monoclinic Ag2Al4La3 (C2/m) was studied in r²SCAN, where its mean Bader basin volume (La) equals 23.9 Å³, its mean Bader basin volume (Ag) equals 28.3 Å³ and its mean Bader basin volume (Al) equals 23.0 Å³.
Within r2SCAN+rVV10, amorphous Si0.57B0.31Al0.12O1.411N0.249 (remark: a learned potential made the glass) is found to have a harmonic heat capacity (500 K) of 1.04 J/(g K) and a harmonic heat capacity (600 K) of 1.11 J/(g K).